Simulation summary

- Cr2SnGe3 (Amm2): PBEsol (remark: doubtful: it relaxed to a cell whose proportions differ from the given one's by over 8%) calculated band gap E_g 0.00 eV
- Al1 H4 I4 N1 (I4_1/a): r2SCAN+rVV10 E above hull 0.0 meV atom⁻¹, cohesion energy 2.98 eV per atom, mass per unit volume 3.57 g/cc, heat of formation with spin-orbit effects included -0.598 eV per atom
- CaZn6Si2 (P4/mmm): r2SCAN worst-axis resistivity scaling figure of merit ρ_0 × λ 16.0 ×10⁻¹⁶ Ω m²
- LaMoO4 (Cmcm), at 600 K: r2SCAN+U median heat-carrier speed in the least thermally conductive direction 1.8 km s⁻¹, κ-weighted median phonon lifetime for transport along the least conductive direction 3.3 ps
- Ba5 P4(001) (Cmce), 12.5 Å slab: HSE06 surface electron affinity 1.12 eV
- V5RhSi2 (P-4m2): PET-OMat-S (machine-learned potential) enthalpy of formation -0.53 eV per atom
- zinc-blende InSb (F-43m): r2SCAN+rVV10 dν/dP of the highest-wavenumber mode 5.4 cm-1/GPa, Grüneisen parameter of the highest-frequency mode 1.37, lowest mode gamma of vibrations at 50 cm-1 or higher 1.37, elastic bulk modulus 45 GPa; vs measured: bulk modulus 47.4 GPa (zincblende)
- HfZrCu (P4/nmm), (103) surface: r2SCAN specific surface energy 1.84 J/m2